intermetallic W6Ag (space group R-3, no. 148) by r2SCAN meta-GGA => unit cell volume (hexagonal axes) 336.4 Å³, number of atoms in the cell 21, volume per atom 16.02 Å³
BaFe2S3 (barium iron sulfide) (space group Cmcm, no. 63) by r2SCAN meta-GGA => unit cell volume 541.7 Å³, number of formula units Z 4
KHTeO3 (space group P21, no. 4) by r2SCAN meta-GGA => unit cell volume (Z = 2) 200.4 Å³
intermetallic Nb3Al5 (space group Fmm2, no. 42) by r2SCAN meta-GGA => volume of the conventional unit cell (32 atoms) 533.0 Å³
GeTe3 (space group C2/m, no. 12) by r2SCAN+rVV10 => volume of the unit cell (16 atoms) 464.0 Å³, volume per atom 29.00 Å³
ZrSiC2 (space group P3m1) by r2SCAN meta-GGA => volume of the unit cell (4 atoms) 53.46 Å³, volume per atom 13.37 Å³
HgAl2GeSb4 (space group I-42m, no. 121) by r2SCAN meta-GGA => volume of the conventional unit cell (Z = 2) 485.8 Å³, volume per atom 30.36 Å³
Ge3SnSiC3 (space group Cm, no. 8) by r2SCAN meta-GGA => volume of the conventional unit cell 236.7 Å³, number of atoms in the cell 16, volume per atom 14.79 Å³
intermetallic Ta5Mn4Co (space group P4/mmm, no. 123) by PET-OMat-S (machine-learned potential) => cell volume 143.7 Å³, number of atoms in the cell 10
Ni5AuCu4Bi2 (space group Cm) by r2SCAN meta-GGA => conventional cell volume (Z = 2) 330.0 Å³, volume per atom 13.75 Å³
W2SSe3 (space group C2/m, no. 12) by PBE+D3(BJ) => unit-cell volume 460.9 Å³, number of formula units Z 4
B8 AlAs by DFT (PBEsol) => volume of the conventional unit cell (4 atoms) 72.24 Å³, volume per atom 18.06 Å³
TiMn2B4 (titanium manganese boride) (space group Immm, no. 71) by PET-OMat-S (machine-learned potential) => unit-cell volume (Z = 2) 118.5 Å³, volume per atom 8.466 Å³
ZnGeN2 (space group R3m, no. 160) by SevenNet-0 (machine-learned potential) => volume of the conventional unit cell (hexagonal axes, 12 atoms) 143.4 Å³
SrNb2O4 (strontium niobium oxide) (space group Pmm2, no. 25) by r2SCAN meta-GGA => volume of the unit cell 187.7 Å³, number of atoms in the cell 14, volume per atom 13.41 Å³
Cd2Be2S3Se (space group Amm2, no. 38) by mBEEF => volume of the unit cell (16 atoms) 322.9 Å³